MGGAC predicts that a thin (100)-oriented layer of Pd-Au-In compound PdAu4In (around 9 Å in thickness, indices relative to the ordered structure's axes, outermost Au exchanged for Ni) (remark: doubtful) has a workfunction of 4.24 eV.

r2SCAN predicts that the (001) surface of Ba3Ge5 [Cmcm] (ending in 2 Ba over Ge) has a workfunction of 2.30 eV.